{"compound": "triclinic Ba₈Bi₄O₁₇", "space_group": "P1, No. 1", "method": "HSE06+SOC", "Seebeck coefficient S (undoped, DOS scattering, 900 K) [μV K⁻¹]": 71}
{"compound": "monoclinic Cd₂Si₂As₃P", "space_group": "C2, No. 5", "system": "Be at an interstitial site", "method": "the study of a defect (r2SCAN, against HSE06's band edges)", "formation energy of the defect with the Fermi level at mid-gap, under growth conditions that favour it [eV]": 2.76, "midgap interstitial formation energy E_form relative to the elemental phase [eV]": 2.06}
{"compound": "SiNO glass (atomic ratio Si:N:O = 40:40:20)", "system": "C substitutional on O", "method": "HSE06", "remark": "this method missed its lab check in oxides; a learned potential made the glass; only 3 of 6 sites gave a value", "standard deviation over sites of the vertical charge transition level above the VBM, charge 0 to +1 [eV]": 0.69}
{"compound": "RbKTeO3", "space_group": "P321", "method": "r²SCAN", "basal-plane hole effective mass [m0]": 13, "effective hole mass along the crystallographic c axis [m0]": 2.8}
{"compound": "orthorhombic Ta₂NbTiN₄", "space_group": "Pmm2, No. 25", "method": "r²SCAN", "N(E) within ~0.2 eV of E_F [states/eV per atom]": 0.453}
{"compound": "AgMg2InTe4", "space_group": "I-42m", "method": "r2SCAN and r2SCAN+rVV10", "remark": "signs depend on the cell's orientation", "r63^el [pm/V]": -3.35, "r41^el [pm/V]": -3.45}
{"compound": "orthorhombic Ba₂ZnSnTe₅", "space_group": "Cmc2₁, No. 36", "method": "r2SCAN+rVV10", "zinc electric field gradient (V_zz) [×10²¹ V/m²]": 11.7, "electric field gradient asymmetry η at the zinc nucleus": 0.12, "magnitude of the Zn quadrupole coupling constant [MHz]": 34.5, "highest pure quadrupole resonance frequency of zinc [MHz]": 10.3}
{"compound": "wurtzite CdSe", "system": "+2% biaxial strain in the (10-10) plane, other dimensions held", "method": "r²SCAN", "lowest optical-branch frequency at the BZ center (negative for an imaginary mode) [1/cm]": 37.36}
{"compound": "tetragonal Ti₅Ru₄Rh", "space_group": "P4/mmm, No. 123", "system": "(110)-oriented surface, 8.6 Å film", "method": "PET-OMAD-S (machine-learned potential)", "γ_surf [J/m²]": 2.39}
{"compound": "Ir2AuZn8", "space_group": "Cmmm", "method": "r²SCAN", "average volume of iridium atoms by Bader partitioning [Å³]": 20.2, "average volume of gold atoms by Bader partitioning [Å³]": 22.0, "average volume of zinc atoms by Bader partitioning [Å³]": 13.0}
{"compound": "monoclinic MgAg₄Zn₂Ga₂", "space_group": "C2/m, No. 12", "method": "r²SCAN", "real part of the dielectric function at 633 nm": -22, "imaginary part of the dielectric function at 633 nm": 25}
{"compound": "tetragonal BaLa₂In₂", "space_group": "P4/mbm, No. 127", "method": "r²SCAN", "minimum La–La interatomic distance [angstrom]": 3.21, "d_NN(La–In) [angstrom]": 3.35, "minimum Ba–Ba interatomic distance [angstrom]": 3.67}
{"compound": "rhombohedral CdSnSeTe", "space_group": "R3m, No. 160", "method": "WC", "enthalpy of formation [eV per atom]": -0.25}
{"compound": "orthorhombic BaCa₂(CO₃)₂F₂", "space_group": "Cmcm, No. 63", "system": "hole carriers", "method": "HSE06+SOC", "S (600 K, doping 1e+18 cm⁻³) [μV K⁻¹]": 788, "S (600 K, doping 1e+19 cm⁻³) [μV K⁻¹]": 590, "S (600 K, doping 1e+20 cm⁻³) [μV K⁻¹]": 392, "S (600 K, doping 1e+21 cm⁻³) [μV K⁻¹]": 196}
{"compound": "trigonal CaLaPd₂Cu₂", "space_group": "P3̄m1, No. 164", "method": "r²SCAN", "calcium electric field gradient (V_zz) [×10²¹ V/m²]": -0.99, "electric field gradient asymmetry η at the calcium nucleus": 0.00, "magnitude of the Ca quadrupole coupling constant [MHz]": 0.975, "highest pure quadrupole resonance frequency of calcium [MHz]": 0.209, "lanthanum electric field gradient (V_zz) [×10²¹ V/m²]": -4.02, "electric field gradient asymmetry η at the lanthanum nucleus": 0.00}
{"compound": "L21 Co₂NbGa", "method": "r²SCAN", "slope of ln(magnetic moment) vs. ln(volume)": 1.22, "bulk modulus [GPa]": 205}
{"compound": "K", "space_group": "Im-3m", "method": "r²SCAN", "T_c (μ* = 0.10) [K]": 0.00, "T_c (μ* = 0.16) [K]": 0.00}
{"compound": "two-layer PtSe₂", "method": "r2SCAN+rVV10", "out-of-plane interlayer force constant per unit area [GPa/nm]": 39.9, "interlayer shear force constant per unit area [GPa/nm]": 36.0, "z_min(upper-layer nuclei) − z_max(lower-layer nuclei) [angstrom]": 2.80}
{"compound": "tetragonal BaAg₂SiSe₄", "space_group": "I4̄2m, No. 121", "system": "+1.5% biaxial strain in the (001) plane", "method": "PBEsol", "remark": "without LO-TO splitting", "ω_max(Γ) [1/cm]": 398}
{"compound": "Rb3CePu2S6", "space_group": "C2/m", "method": "r2SCAN+rVV10", "volume [Å3/atom]": 28.8}
{"compound": "triclinic Rb₂AgPSe₄", "space_group": "P1̄, No. 2", "method": "r2SCAN+rVV10", "silver electric field gradient (V_zz) [×10²¹ V/m²]": 8.47, "electric field gradient asymmetry η at the silver nucleus": 0.48, "phosphorus electric field gradient (V_zz) [×10²¹ V/m²]": -0.88, "electric field gradient asymmetry η at the phosphorus nucleus": 0.66}
{"compound": "tetragonal CsIrO₄", "space_group": "I4₁/a, No. 88", "method": "r²SCAN", "magnitude of the O quadrupole coupling constant [MHz]": 7.18, "highest pure quadrupole resonance frequency of oxygen [MHz]": 2.15}
{"compound": "ZrNi4Ru", "space_group": "F-43m", "method": "r²SCAN", "Curie point [K]": 395, "T_MFA [K]": 508, "paramagnetic Curie temperature θ_p [K]": 443, "total magnon bandwidth W_mag [meV]": 732}
{"compound": "tetragonal RuCuAl₂", "space_group": "P4/mmm, No. 123", "method": "r²SCAN", "reflection dip wavelength λ_dip [nm]": 450, "reflectance R(λ_dip) [%]": 29}
{"compound": "cubic Ta₃Ni", "space_group": "Pm3̄n, No. 223", "method": "BEEF-vdW", "remark": "doubtful: the average over energy may be far from the value at the Fermi level itself, and can even change the other way", "N(E) within ~0.4 eV of E_F [states/eV per atom]": 1.042}
{"compound": "monoclinic Ga₇BN₈", "space_group": "Cm, No. 8", "system": "vacant B site, in the growth that favours it most", "method": "r2SCAN with HSE06 band edges", "defect formation energy of the -2 charge state for E_F at the valence band edge [eV]": 7.41, "defect formation energy of the -3 charge state for E_F at the valence band edge [eV]": 9.53}
{"compound": "ZnPSe2S", "space_group": "P-1", "method": "r2SCAN+rVV10", "excess enthalpy over a mechanical mixture of R3̄ ZnPS₃ and R3̄ ZnPSe₃ [meV per atom]": 3.597}
{"compound": "monoclinic BiScBr₆", "space_group": "C2, No. 5", "method": "HSE06", "calculated E_g (1L) [eV]": 4.34}
{"compound": "monoclinic CuNbO₃", "space_group": "P2₁/c, No. 14", "method": "r2SCAN+SOC", "remark": "The undoped crystal's own electrons and holes change the coefficient by 10 μV/K or more up to 10¹⁸ per cm³ at 600 K and up to 10²⁰ at 900 K, and the second set's often at heavier doping and lower temperature too. Those values, of which some even have their sign reversed, hang on the gap, and on giving electrons and holes the same relaxation time. r2SCAN usually makes a gap too narrow. HSE06 gives these bands a gap of 1.80 eV", "Seebeck coefficient S (undoped, DOS scattering, 600 K) [μV K⁻¹]": -682, "Seebeck coefficient S (undoped, DOS scattering, 900 K) [μV K⁻¹]": -474}
{"compound": "amorphous Zr85Hf15 oxide", "method": "r2SCAN+rVV10", "remark": "a learned potential made the glass", "harmonic phonon specific heat at 500 K [J/(g K)]": 0.491, "harmonic phonon specific heat at 600 K [J/(g K)]": 0.507}
{"compound": "trigonal Mg₂Cu₃Sb", "space_group": "P3̄m1, No. 164", "method": "r²SCAN", "enthalpy of formation [eV per atom]": 0.02}
{"compound": "trigonal Li₂OsBr₆", "space_group": "P3̄1m, No. 162", "method": "r2SCAN+rVV10", "average Li Bader charge [e]": 0.90, "average Os Bader charge [e]": 1.14, "average Br Bader charge [e]": -0.49}